Computed values

1. Nb₃Ag in Cmmm, no. 65: DFT-r2SCAN resistivity–mean free path product along the worst axis 18.6 ×10⁻¹⁶ Ω m²
2. ZrNiSn in P63mc: DFT-r2SCAN interband absorption edge 0.52 eV, total solar absorptance of an opaque surface 50 %, visible transmittance T_vis at a film thickness of 10 nm 21 %, spectral width of the indefinite-permittivity range 0.00 eV, avg. Im ε_inter for λ from 800 to 2500 nm 16
3. Ga₂AlN₃ in Imm2, no. 44, N antisite on the Ga site: r2SCAN with HSE06 band edges unpaired-spin count for q = +2 0.00, unpaired-spin count for q = +1 1, unpaired-spin count for q = 0 0.00, unpaired-spin count for q = -1 1, unpaired-spin count for q = -2 0.00
4. Y₂Cu(SO₄)₂(TeO₃)₂ in P-1, no. 2: DFT-r2SCAN vibrational free energy at 50 K 79 meV atom⁻¹, vibrational free energy at 100 K 77 meV atom⁻¹, vibrational free energy at 200 K 68 meV atom⁻¹, vibrational free energy at 298 K 51 meV atom⁻¹, vibrational free energy at 600 K -34 meV atom⁻¹, vibrational free energy at 1000 K -199 meV atom⁻¹
5. Ca₂LaTaO₆ in C2/m, no. 12: MACE-MPA-0 (machine-learned potential) (remark: without LO-TO splitting) maximum zone-center phonon frequency (no LO-TO splitting) 733 cm^-1
6. Sc₂CoNi in Amm2, no. 38: DFT-r2SCAN magnetic moment 0.0 μB/atom
7. Pt₂NiSi₆ in P-3m1, no. 164: rSCAN density of states N(E) averaged over approximately EF ± 0.2 eV 0.276 states/eV per atom
8. HgS (mercury(II) sulfide) in Pmmn, no. 59: r2SCAN+rVV10 44 component of the elastic stiffness tensor in Voigt notation 7.7 GPa, 55 component of the elastic stiffness tensor in Voigt notation 14.5 GPa, 66 component of the elastic stiffness tensor in Voigt notation 6.3 GPa
9. columbite-type MgV2O6 in Pbcn, neutral O vacancy, site 8d at 0.25 0.36 0.4, O-rich: DFT-r2SCAN formation energy 3.2 eV
10. Al₄SeS₃H₄ in P1, no. 1: rVV10 (remark: doubtful) conduction-band effective mass 0.80 m_0
11. orthorhombic silicon diphosphide in Pnma, no. 62: DFT-r2SCAN bulk modulus K 24 GPa; vs measured: SiP2 (phase not stated): bulk modulus 128.4 GPa (298 K)
12. BiPd₂Te₃ in P-3m1, no. 164: r2SCAN+rVV10 cell volume per atom 25 Å3/atom
13. YIr₂Ge₂ in P4/nmm, no. 129: DFT-r2SCAN G-modulus 52.8 GPa, modulus of elasticity 144 GPa, Poisson coefficient 0.36, mass per unit volume 11.6 g/cc, bulk modulus −V(∂P/∂V) 176 GPa, universal anisotropy index (5G_V/GR + KV/KR − 6) 0.03
14. Ta₂MnFe in Fm-3m, no. 225: DFT-r2SCAN formation energy -0.1 eV/atom
15. TiSn(PO₄)₂ in P2₁/m, no. 11: DFT-r2SCAN (remark: without LO-TO splitting) maximum zone-center phonon frequency (no LO-TO splitting) 1252 cm^-1
16. BaSrAu₂ in P4/mmm, no. 123: DFT-r2SCAN average Bader charge of Ba 1.21 e, average Bader charge of Sr 1.37 e, average Bader charge of Au -1.29 e
17. P-4m2 InGaP2(100) [zincblende (110)] on Fd-3m Ge(110): r2SCAN+rVV10 with dielectric-dependent hybrid r2SCAN band edges (remark: not checked against measurements) ΔEv (film relative to the substrate) -0.96 eV, ΔEc (film relative to the substrate) 0.32 eV
18. HfSn₃S₆Se₂ in P3m1, no. 156: r2SCAN50 theoretical largest energy gap near the Fermi level 3.537 eV, theoretical HOMO-LUMO gap 3.537 eV
19. Ta3NbC4 in Pm-3m: DFT-r2SCAN G-modulus 226 GPa, modulus of elasticity 554 GPa
20. Ti₈CdCu₃ in C2/m, no. 12, [001] axis strained uniaxially by -1.2%: DFT-r2SCAN maximum first-shell Ti–neighbour separation r_max 3.057 Å, average transverse strain 0.494 %
21. KNaCu₂Br₄ in I222, no. 23: DFT-PBEsol cell volume per atom 28 Å3/atom
22. ZnV₂O₆ (zinc metavanadate) in Pbcn, no. 60, native vanadium interstitial: r2SCAN with HSE06 band edges (remark: further charges may be stable) zero-phonon transition energy for hole capture by the q = +4 defect 2.02 eV, Franck–Condon relaxation energy on hole trapping by the +4 charge state 0.62 eV, ⟨ħω⟩ (h⁺ capture, initial q = +4) 78 meV, lower bound to the Huang-Rhys S factor for hole capture at a centre in charge state +4 7.9, classical nonradiative hole-trapping barrier (defect charge +4 before capture) 0.80 eV, emission peak energy for radiative hole capture in charge state +4 1.40 eV
23. GaI3 in P21/c: r2SCAN shifted to the HSE06 gap with spin–orbit coupling n(0) 2.13, high-frequency relative permittivity 4.55, 589 nm refractive index 2.26, Δn (long-wavelength limit) 0.029, birefringence at a wavelength of 589 nm 0.037, Abbe coefficient 11
24. ScMnRu in Imma, no. 74: DFT-r2SCAN Sc 3d PDOS at EF (states/eV/Sc atom) 0.63, Mn 3d PDOS at EF (states/eV/Mn atom) 0.42, Ru 4d PDOS at EF (states/eV/Ru atom) 0.77
25. Ba₂Pt₆SiSb in C2/m, no. 12: DFT-r2SCAN theoretical band gap 0.0 eV
26. TiPtSe₄ in P2/m, no. 10: r2SCAN+D3(BJ) cell volume per atom 22 Å3/atom
27. Sc₄Rh₂PtGa in R-3m, no. 166: DFT-r2SCAN ε′(633 nm) -3.4, Im(ε) at 633 nm 7.1
28. PtRh3Se8 in C2/m: r2SCAN+rVV10 avg. Im ε_inter for λ from 800 to 2500 nm 26
29. WRh₂Co in Amm2, no. 38, Cu substituting for Co, 1-in-8 replacement: DFT-r2SCAN density of states N(E) averaged over approximately EF ± 0.4 eV 0.580 states/eV per atom, spin polarisation near the Fermi level -2.41 %, total spin magnetic moment of the cell 8.769 Bohr magnetons, largest local spin magnetic moment μ_spin 1.549 Bohr magnetons
30. MgHg₂Te₃ in Cmc2₁, no. 36, 300 K: r2SCAN+rVV10 κ_lat 0.40 W/(m K), isotope-pure lattice thermal conductivity (LTC) 0.41 W/(m K), lattice thermal conductivity of a polycrystal with 100 nm grains 0.32 W/(m K), lattice component of thermal diffusivity 0.35 mm²/s, CV per unit volume 1.17 MJ/(m³ K), heat-capacity-weighted mean anharmonic linewidth relative to frequency (%) 7.6
31. magnesium metasilicate ilmenite, 300 K: DFT-r2SCAN wavenumber below which modes carry 50% of the heat in a polycrystal with 100 nm grains 182 cm^-1, wavenumber below which modes carry 90% of the heat in a polycrystal with 100 nm grains 415 cm^-1
32. Nb4Fe7Si in P-3m1: r2SCAN+rVV10 formation energy -0.2 eV/atom